Computed values

- monoclinic MgRuPt6 (C2/m, No. 12): r²SCAN unit cell volume 242.7 Å³, number of atoms in the cell 16
- hexagonal LaAu2Zn3 (P6/mmm, No. 191): r²SCAN unit cell volume (6 atoms) 115.0 Å³
- tetragonal Gd2Ir5SnSi2 (P4/mbm, No. 127): r²SCAN unit cell volume 339.4 Å³, number of formula units Z 2
- monoclinic Sr2CaLaTe4 (P2/m, No. 10): PET-OMAD-S (machine-learned potential) unit cell volume 270.5 Å³, number of atoms in the cell 8